Cu3Au-type Pt3Cd | r²SCAN | cell volume 64.24 Å³ | number of atoms in the cell 4
Si (C2/m) | r²SCAN | cell volume (16 atoms) 335.3 Å³
AgAlS2 (R-3m) | PET-MAD-S 1.6 (machine-learned potential) | cell volume (hexagonal axes) 236.4 Å³ | number of formula units Z 3 | volume per atom 19.70 Å³
YPd2Au8 (C2/m) | r²SCAN | cell volume 391.3 Å³ | number of atoms in the cell 22
Ga2AlAs3 (P3m1) | MACE-MPA-0+D3(BJ) (machine-learned potential) | cell volume (12 atoms) 273.8 Å³ | volume per atom 22.82 Å³
Cd5S2SeTe2 (I-4m2) | PBEsol | cell volume 578.4 Å³ | number of atoms in the cell 20
YAgCuSi2 (I-4m2) | MS2 | cell volume (10 atoms) 168.3 Å³
ScMnPb (Pnma) | PBEsol | cell volume (12 atoms) 242.6 Å³